DFT (PBEsol) run on Y2MnNiPb2 (space group #115) finished: unit cell volume (6 atoms) = 133.9 Å³
HSE06 hybrid DFT run on LuIrO4 (space group P21/c) finished: unit cell volume = 283.4 Å³, number of formula units Z = 4, volume per atom = 11.81 Å³
r2SCAN meta-GGA run on Ti2Al3B4 (space group P3m1) finished: unit cell volume = 203.8 Å³, number of formula units Z = 2, volume per atom = 11.32 Å³
PBE+D3(BJ) run on LiBiCl4 (space group #12) finished: unit cell volume (Z = 2) = 306.0 Å³
DFT (PBEsol) run on YbAg2Si2 (space group #139) finished: unit cell volume = 179.8 Å³, number of formula units Z = 2
MEAM (force field) run on bcc Nb finished: unit cell volume = 36.02 Å³, number of atoms in the cell = 2
PBE+D3(BJ) run on HfPt2Se2S3Te (space group #8) finished: unit cell volume = 387.2 Å³, number of formula units Z = 2
r²SCAN+rVV10 run on BaSiTe3 (space group #2) finished: unit cell volume (10 atoms) = 356.5 Å³
HSE06 hybrid DFT run on MnV2O5 (space group #63) finished: unit cell volume = 421.4 Å³, number of atoms in the cell = 32
r2SCAN meta-GGA run on HfFeSi2 (space group #71) finished: unit cell volume (48 atoms) = 670.1 Å³
r2SCAN meta-GGA run on SrB2O4 (space group P21/c) finished: unit cell volume (28 atoms) = 282.0 Å³
r²SCAN+U run on FeP2O7 (space group #4) finished: unit cell volume = 270.6 Å³, number of formula units Z = 2, volume per atom = 13.53 Å³
DFT (PBEsol) run on BaPb2MgO (space group #123) finished: unit cell volume = 132.2 Å³, number of formula units Z = 1, volume per atom = 26.45 Å³
rev-vdW-DF2 run on CaCu2Si2 (space group #139) finished: unit cell volume (Z = 2) = 161.3 Å³
PET-OMAD-S (machine-learned potential) run on ordered Cd0.75Hg0.25Se0.25Te0.75 (space group #25) finished: unit cell volume (8 atoms) = 261.8 Å³
DFT (PBEsol) run on ordered Mg0.5Zn0.5SnP2O8 (space group #12) finished: unit cell volume (48 atoms) = 554.2 Å³